compound	symmetry	system	functional	mean sizes of spin moments in atomic spheres (Cr) [μB]	mean sizes of spin moments in atomic spheres (V) [μB]
Cr2.25V0.75Ge	Pm-3n, #223	random substitutional alloy	DFT (r2SCAN)	1.78	0.74